Simulation summary

## IrPt$_{4}$V$_{5}$ [P4/mmm, no. 123]
r2SCAN results
electrons per atom (filled shells, V 3d): 3.9
band centre from the Fermi level (filled shells, V 3d): -1.90 eV
electrons per atom (filled shells, Ir 5d): 7.9
band centre from the Fermi level (filled shells, Ir 5d): -3.55 eV
electrons per atom (filled shells, Pt 5d): 8.8
band centre from the Fermi level (filled shells, Pt 5d): -4.32 eV